r2SCAN run on PrPd₂As₂ (I4/mmm, No. 139) finished: hull distance = 28 meV/atom, DOS at the Fermi level = 0.28 per eV per atom, unrenormalized Sommerfeld coefficient γ0 = 3.35 mJ/(mol K²), ρ_calc = 8.68 g/cm3
r2SCAN run on BaPd2Zn (Pmmn) finished: hull distance = 43 meV/atom, atomisation energy per atom = 3.52 eV atom⁻¹, DOS at the Fermi level = 0.39 per eV per atom, unrenormalized Sommerfeld coefficient γ0 = 3.68 mJ/(mol K²), ρ_calc = 7.35 g/cm3
r2SCAN run on CaZrB4 (P6/mmm) finished: hull distance = 83 meV/atom, atomisation energy per atom = 6.07 eV atom⁻¹, DOS at the Fermi level = 0.28 per eV per atom, unrenormalized Sommerfeld coefficient γ0 = 3.90 mJ/(mol K²), ρ_calc = 4.31 g/cm3
r2SCAN run on Zr₂Si (P6̄2m, No. 189) finished: hull distance = 56 meV/atom, atomisation energy per atom = 6.12 eV atom⁻¹, DOS at the Fermi level = 0.56 per eV per atom, unrenormalized Sommerfeld coefficient γ0 = 3.93 mJ/(mol K²), ρ_calc = 5.88 g/cm3; vs experimental value: Zr2Si (C16, I4/mcm): density = 5.96 g/cm³ (calculated from X-ray cell)